r²SCAN predicts that monoclinic Si<sub>2</sub>GeC (Cm, monoclinic) has a mean C-site bond distance (CN = 8) of 2.499 Å.